First-principles data

Task: estimate the r2SCAN+rVV10, with HSE06's ε∞ result for Ba3NbO6 (space group P1).
Answer: total (electronic + ionic) dielectric constant 20.7